orthorhombic Ca2GeSi (space group #38) | r2SCAN meta-GGA | unit cell volume (8 atoms) 193.1 Å³
monoclinic MoTiSe3Te (space group #8) | rev-vdW-DF2 | cell volume 263.9 Å³ | number of atoms in the cell 12 | volume per atom 21.99 Å³
monoclinic K2NaTlO3 (space group #14) | r2SCAN meta-GGA | volume of the unit cell (28 atoms) 523.6 Å³
cubic TiRhCu4 (space group #216) | GGA-PBEsol | unit-cell volume (24 atoms) 296.5 Å³
In4NAs3 (space group Pmm2) | HSE03 | cell volume (Z = 1) 197.4 Å³ | volume per atom 24.67 Å³
Ca3B2N4 (space group R-3) | r2SCAN meta-GGA | unit-cell volume (hexagonal axes, Z = 9) 1139 Å³
Ru7Sn3 (space group C2/m) | GGA-PBEsol | volume of the unit cell 305.2 Å³ | number of formula units Z 2
tetragonal GaAsO4 (space group #82) | PET-OMat-S (machine-learned potential) | unit cell volume (12 atoms) 204.4 Å³ | volume per atom 17.03 Å³
orthorhombic Be2ZnSSe2 (space group #36) | HSE06 hybrid DFT | cell volume V (Z = 4) 429.2 Å³ | volume per atom 17.88 Å³
trigonal Ge2Sb2Se5 (space group #164) | r2SCAN+rVV10 | unit-cell volume (Z = 1) 224.2 Å³
cubic Sr4Zr3PbO12 (space group #229) | HSE06 hybrid DFT | cell volume 574.3 Å³ | number of formula units Z 2 | volume per atom 14.36 Å³
tetragonal CoRh2Ga3 (space group #123) | r2SCAN meta-GGA | unit-cell volume 77.82 Å³ | number of formula units Z 1